DFT results

HSE run on YCa3 (#129), neutral vacancy on the Ca sublattice (site 2 of 3), 32-atom cell, Ca-rich growth conditions (remark: doubtful: it includes the strain energy of another functional's geometry) finished: defect formation energy = 1.41 eV
r2SCAN with HSE06 band edges run on FeAs4 (#20), Te replacing As, 8c position, (x, y, z) = (0.18, 0.19, 0.62), growth chemical potentials minimizing the defect's E_form finished: formation energy with Fermi level at valence band top (charge +1) = -0.28 eV, formation energy with Fermi level at valence band top (charge 0) = 1.21 eV
HSE run on SmTeI (Pmmn) (remark: 4f levels left out) finished: calculated least direct gap = 2.09 eV, calculated band gap with spin-orbit coupling = 1.78 eV, calculated least direct gap with spin-orbit coupling = 1.82 eV
PET-OMAD-S (machine-learned potential) run on LaPd2Si (R-3m), on the lattice of LaPd2Ga finished: lowest optical phonon at the zone centre (negative if imaginary) = 70.11 cm⁻¹
the Boltzmann equation for a metal (on r2SCAN's electron-phonon coupling, with PBEsol's spin-orbit correction) run on Bi2AlRh3 (#189), spin-orbit: if heavy finished: phonon-limited resistivity at 300 K in r2SCAN, with any correction for spin-orbit coupling = 26.46 μΩ cm, phonon-limited resistivity at 300 K along the best direction = 10.15 μΩ cm, ratio of the highest to the lowest resistivity by direction = 13.30, mean free path of electrons at 300 K in r2SCAN, with any correction for spin-orbit coupling = 5.2 nm, Drude lifetime of the electrons at 300 K in r2SCAN, with any correction for spin-orbit coupling = 8.6 fs, resistivity at 300 K of a square wire 8 nm wide in r2SCAN, with any correction for spin-orbit coupling = 12.1 μΩ cm
r²SCAN run on SnCe7O16 (#225) finished: energy of formation = -3.41 eV/atom
r²SCAN run on Nb4GeC2Sb (#187) finished: interband ε2 (3 eV) = 16, interband ε2 (5 eV) = 11
r2SCAN+rVV10 run on Cd2Si2SbAs3 (#17) finished: volume = 25.1 Å³/atom
r²SCAN run on stannite-type GaZn2CuSe4 finished: rms displacement along one axis at 298 K (Cu) = 0.126 Å, rms displacement along one axis at 298 K (Zn) = 0.111 Å, rms displacement along one axis at 298 K (Ga) = 0.097 Å, rms displacement along one axis at 298 K (Se) = 0.094 Å
r²SCAN run on Cs3HSe2O8 (#11), (001)-oriented surface, terminated by O over Cs finished: surface energy = 0.21 J/m2
WC run on Sn2SrBaTe4 (#10) finished: volume = 35.7 Å³/atom
HSE run on Al2P4S13 (#2) finished: calculated band gap = 3.40 eV
r²SCAN run on RuPtYBa3O9 (#12) (remark: without LO-TO splitting) finished: top optical phonon = 803 cm-1
r²SCAN run on GaNi14P (#123) finished: plasma frequency = 3.66 eV, rms Fermi velocity = 2.17 ×10⁵ m/s, resistivity times mean free path = 11.0 ×10⁻¹⁶ Ω m², lowest plasma frequency = 3.37 eV, highest plasma frequency = 3.79 eV, resistivity times mean free path along best axis = 10.4 ×10⁻¹⁶ Ω m²
r²SCAN run on C40 niobium disilicide (#180) finished: unscreened plasma energy of free electrons = 3.44 eV, least unscreened plasma energy over polarisations = 3.10 eV, lowest plasmon = 20.62 eV, sunlight absorbed by an opaque piece = 50 %, daylight through a 10 nm film = 17 %, width of hyperbolic range = 0.00 eV; vs observed: plasma energy 2.3 eV (optical)
LDA run on SnTi4N2O (#187), (11-20)-oriented surface, thickness t = 6.1 Å (remark: doubtful: it includes the strain energy of another functional's geometry) finished: surface energy = 2.27 J/m2